First-principles data

When monoclinic In₄B₂N₄AsP in Cm, #8 is calculated with DFT-PBEsol, the conventional cell volume is 345.4 Å³ and the number of atoms in the cell is 24.